First-principles data

| Compound | Space group | System | Theory | Remark | Result | experiment |
|---|---|---|---|---|---|---|
| ordered Mg$_{0.5}$Zn$_{0.5}$F$_{2}$ | Pnc2, No. 30 | - | r2SCAN | - | largest longitudinal component of the piezoelectric stress tensor in any direction 0.14 C/m²; highest longitudinal piezoelectric charge constant d 1.5 pC/N; maximum shear piezoelectric coefficient d 2.7 pC/N; magnitude of the piezoelectric charge constant under hydrostatic pressure 0.2 pC/N; maximum g$_{33}$ over all directions 25.2 mV m/N; maximum thickness-mode electromechanical coupling coefficient k_t² 0.2 % | - |
| BiAsO$_{4}$ | Cmcm, No. 63 | - | r2SCAN | - | ρ 6.54 g/cm3 | BiAsO4 (monoclinic, P21/c): density = 7.14 g/cm³ (298 K) |
| TlF$_{3}$ | Im-3, No. 204 | - | r2SCAN | - | EFG V$_{zz}$ (Tl) -0.197 ×10²¹ V/m²; EFG asymmetry (Tl) 0.00; EFG V$_{zz}$ (F) 15.4 ×10²¹ V/m²; EFG asymmetry (F) 0.23 | - |
| ScCs$_{3}$Te$_{3}$ | C2/m, No. 12 | - | r2SCAN+rVV10 | - | formation energy from the elements -1.4 eV/atom | - |
| Nb$_{3}$Se$_{5}$Cl$_{7}$ | P2$_{1}$/m, No. 11 | (001) surface, top layer Se, then Nb, 2 Cl, 2 Cl and Cl, from the bulk band edges | r2SCAN+rVV10 | - | surface IP 6.1 eV | - |
| SnInSmBr$_{6}$ | P312, No. 149 | - | r2SCAN+rVV10 shifted to the HSE06 gap | - | long-wavelength refractive index 2.10; high-frequency dielectric constant ε$_{∞}$ 4.42; n at 589 nm 2.22; static electronic birefringence 0.050; birefringence Δn at 589 nm 0.060; reciprocal dispersive power 12 | - |
| CdSb2S4 | R-3m | - | PET-MAD-S 1.6+D3(BJ) (machine-learned potential) | - | Hill shear modulus 21.53 GPa; Young's modulus (Voigt–Reuss–Hill average) 55.94 GPa; elastic stiffness coefficient c$_{11}$ 88.93 GPa; elastic stiffness coefficient c$_{12}$ 41.80 GPa; elastic stiffness coefficient c$_{13}$ 28.95 GPa; elastic stiffness coefficient c$_{33}$ 56.37 GPa | - |
| ZnCaGe | P4/nmm, No. 129 | - | HSE06 | - | calculated energy gap 0.0 eV | - |
| Zr6IrAs2 | P-62m | - | r2SCAN | - | real dielectric function ε$_{1}$(633 nm) -2.1; Im(ε) at 633 nm 22 | - |
| Sr$_{2}$OTe | Cmcm, No. 63 | (100) surface, t$_{film}$ = 10.6 Å | HISS | - | calculated energy gap 2.2 eV | - |
| CuHfZrS4 | Imma | - | r2SCAN | - | average interband ε₂ between 800 and 2500 nm 2.0 | - |
| HfFe3B2 | P6/mmm | - | r2SCAN | the magnetic order is undecided | magnetic moment 0.7 μB/atom | - |
| MoS2 | - | Ag migration by the interstitial mechanism, bulk 2H, charge +1 | CCSD(T) embedded in RPA+ | The program warned of gap_may_close; this method missed its lab check | energy barrier for diffusion within the (0 0 1) plane 0.50 eV | - |
| AgPd$_{4}$W | Pmmm, No. 47 | - | r2SCAN | - | DOS at E$_{F}$ with SOC 0.50 per eV per atom | - |
| ZnAu$_{5}$Sc$_{4}$ | P4/mmm, No. 123 | - | r2SCAN | - | ω$_{p}$ 4.59 eV; rms band velocity at the Fermi level 5.67 ×10⁵ m/s; ρ$_{0λ}$ product 13.8 ×10⁻¹⁶ Ω m²; lowest plasma frequency ω$_{p}$ 3.31 eV; plasma frequency along the direction where it is highest 5.12 eV; resistivity scaling figure of merit ρλ for the best axis 11.6 ×10⁻¹⁶ Ω m² | - |
| BeFeSi | Fdd2, No. 43 | - | r2SCAN | - | formation energy from the elements -0.3 eV/atom | - |
| Ga$_{2}$BaB$_{2}$O$_{7}$ | Cmcm, No. 63 | - | r2SCAN | - | magnetic moment 0.0 μB/atom | - |
| Al$_{6}$Sr$_{13}$Si$_{8}$O | C2/m, No. 12 | neutral O vacancy (VO), at the O-rich extreme | r2SCAN | - | unrelaxed defect formation energy 6.61 eV | - |
| ZnAuPdCa | R3m, No. 160 | - | PET-MAD-S 1.6 (machine-learned potential) | - | lowest q = 0 optical phonon frequency ν$_{opt}$ (minus sign if imaginary) 77.05 cm-1 | - |
| Hf$_{3}$O$_{3}$N$_{2}$ | Cm, No. 8 | - | r2SCAN | - | C44 105 GPa; C55 89.1 GPa; C66 39.7 GPa; C15 4.6 GPa; C25 -1.6 GPa; C35 -6.7 GPa | - |
| Ti$_{2}$HfMg$_{3}$N$_{6}$ | C2/m, No. 12 | - | r2SCAN | - | electron band mass 0.47 m_0 | - |
| K4Na2Pd(HIO6)2·8H2O | P-1 | - | r2SCAN | - | average partial charge on potassium by Bader partitioning 0.89 e; average partial charge on sodium by Bader partitioning 0.90 e; average partial charge on palladium by Bader partitioning 0.89 e; average partial charge on hydrogen by Bader partitioning 0.62 e; average partial charge on iodine by Bader partitioning 3.56 e; average partial charge on oxygen by Bader partitioning -1.23 e | - |
| NiCa$_{3}$P$_{2}$ | Pnma, No. 62 | - | r2SCAN | - | ω$_{p}$ 0.41 eV; rms band velocity at the Fermi level 1.28 ×10⁵ m/s; ρ$_{0λ}$ product 436 ×10⁻¹⁶ Ω m²; lowest plasma frequency ω$_{p}$ 0.21 eV; plasma frequency along the direction where it is highest 0.63 eV; resistivity scaling figure of merit ρλ for the best axis 213 ×10⁻¹⁶ Ω m² | - |
| Y$_{2}$DyNa$_{3}$S$_{6}$ | C2/m, No. 12 | - | r2SCAN | - | E(VB) − E(VB−1) 0.00 eV | - |